Calculated properties

When hexagonal ditantalum nitride [No. 162] is calculated with r²SCAN, the lowest Γ-point phonon frequency excluding acoustic modes (imaginary reported as negative) is 107.7 cm-1. We ran r²SCAN on PdPt5Ag2 [Immm] (+1.6% uniaxial strain along [001]) and found that its lowest Γ-point phonon frequency excluding acoustic modes (imaginary reported as negative) is 70.01 cm-1.